Calculated properties

Crystal & Symmetry & Theory & Vzz(Al) [10²¹ V/m²] & Field-gradient asymmetry (Vxx − Vyy)/Vzz at the Al nucleus & CQ(²⁷Al) [MHz] \\
\hline
Ba2Al & C2/m & r2SCAN & -0.41 & 0.84 & 1.44 \\